According to DFT-PBE, monoclinic Cs2NbF6 [C2/m] has a maximum on-site magnetic moment of 0.46 μB, a volume magnetization μ0M of 0.06 T and an E(lowest non-FM order) − E(FM) of 0.0 meV per magnetic atom.